First-principles data

compound	space group	theory	result
gamma''-NbNi3	I4/mmm, tetragonal	LDA	unit cell volume (8 atoms) 92.63 Å³; volume per atom 11.58 Å³
SnC	P-4m2, tetragonal	GGA-PBEsol	unit cell volume (8 atoms) 134.7 Å³
BaHfAs2	P6_3/mmc, hexagonal	GGA-PBEsol	unit cell volume (Z = 2) 202.7 Å³; volume per atom 25.34 Å³
LiPbLuO4	Imma, orthorhombic	r²SCAN	unit cell volume (Z = 4) 396.2 Å³; volume per atom 14.15 Å³
Sc2NiH9	Immm, orthorhombic	r²SCAN	cell volume (24 atoms) 153.6 Å³
KNpPo2	R-3m, rhombohedral	r2SCAN+rVV10	conventional cell volume (hexagonal axes, 12 atoms) 471.2 Å³; volume per atom 39.27 Å³
Sc6Bi3SbTe2	C2, monoclinic	GGA-PBEsol	cell volume V 608.2 Å³; number of atoms in the cell 24; volume per atom 25.34 Å³
KIO3	R3c, rhombohedral	PET-OMAD-S (machine-learned potential)	unit cell volume (hexagonal axes) 507.2 Å³; number of formula units Z 6; volume per atom 16.91 Å³
V4Si2C	Pbam, orthorhombic	r²SCAN	conventional cell volume (14 atoms) 170.9 Å³
NaRuWO6	P2_1, monoclinic	r2SCAN+U	unit cell volume (Z = 2) 212.9 Å³
Hf3N4	C2/m, monoclinic	SevenNet-l3i5 (machine-learned potential)	unit cell volume 185.5 Å³; number of atoms in the cell 14
Na2AgScCl6	R-3	r²SCAN	cell volume V (hexagonal axes, Z = 3) 733.2 Å³